Calculated properties

Formula & Space group & Method & Remark & Magnetic moment [μB/formula unit] \\
\hline
nitryl fluoride & Fmm2 & r2SCAN+rVV10 & - & 0.00 \\
Cd$_{2}$HgRb$_{2}$Te$_{4}$ & I222 & r2SCAN+rVV10 & - & 0.00 \\
CoCr$_{3}$ & Pm$\bar{3}$n & DFT-r2SCAN & - & 2.76 \\
URuGa₅ & P4/mmm & PBEsol+SOC & - & 0.00 \\
Fe$_{5}$Ir & C2/m & DFT-HSE06 & another spin order may be lower & 15.70 \\
Co$_{2}$ScTi & P4/mmm & DFT (LDA) & - & 0.00 \\
Ba$_{4}$CrCu$_{3}$O$_{8}$ & P4$_{2}$/mmc & r2SCAN+U & - & 0.00 \\
RuBe2 & P-62m & DFT-r2SCAN & - & 0.00 \\
Ni$_{2}$O$_{8}$V$_{2}$Zn & Cmce & DFT-PBEsol & another spin order may be lower & 4.00 \\
Hg2SeS & P3121 & DFT-r2SCAN & - & 0.00 \\
CoMoSi & F$\bar{4}$3m & PBEsol+SOC & another spin order may be lower & 0.57 \\
Eu2FeC4 & Ibam & PBE+U & another spin order may be lower & 12.77 \\
Br$_{7}$IMg$_{2}$V$_{2}$ & Cm & r2SCAN+D3(BJ) & not the ground state & 6.0 \\
GaNi$_{12}$Ti$_{3}$ & P$\bar{6}$m2 & DFT-r2SCAN & the magnetic order is undecided & 0.56 \\
Ca2HgTeO6 & P-1 & DFT-PBEsol & - & 0.00 \\
B$_{4}$ClZr$_{5}$ & P3m1 & DFT-PBE & - & 0.00 \\
Y3Cu3O8 & Cmc21 & r2SCAN+U & - & 0.00 \\
CoO$_{2}$Sr$_{2}$Te$_{2}$Zn & P3m1 & DFT-PBEsol & another spin order may be lower & 2.58 \\
Ga$_{4}$Ni$_{4}$Y$_{3}$ & I$\bar{4}$3m & DFT-r2SCAN & - & 1.56 \\
Sr2NiH5 & I4mm & r2SCAN+rVV10 & - & 0.00 \\
As$_{4}$Sn$_{2}$Ti & I4/mmm & r2SCAN+rVV10 & the magnetic order is undecided & 0.25 \\
rubidium hexafluorophosphate & Fm$\bar{3}$m & DFT-r2SCAN & - & 0.00 \\
CaEu$_{2}$Te$_{3}$ & P$\bar{3}$m1 & DFT-r2SCAN & the magnetic order is undecided & 14.00 \\
Ba$_{3}$Cd$_{2}$O$_{5}$P$_{2}$Sc$_{2}$ & I4/mmm & DFT-r2SCAN & - & 0.00 \\
FeGe$_{4}$Sm$_{2}$ & Amm2 & DFT-r2SCAN & 4f moments left out & 0.00 \\
CaCo$_{2}$Sn$_{2}$ & C2/m & DFT-r2SCAN & - & 0.00 \\
MgN$_{2}$W & P6$_{3}$/mmc & r2SCAN+rVV10 & - & 0.00 \\
AuO$_{4}$V & C2/c & r2SCAN+U & - & 0.00 \\
HgPd$_{2}$Sc & Fm$\bar{3}$m & DFT-r2SCAN & - & 0.00 \\
FeMnSi$_{5}$ & P2$_{1}$/m & DFT-r2SCAN & the magnetic order is undecided & 0.31 \\
SrLaCuCoO5 & P4mm & DFT-r2SCAN & - & 0.00 \\
NaRuO2 & C2/m & r2SCAN+rVV10 & - & 1.0 \\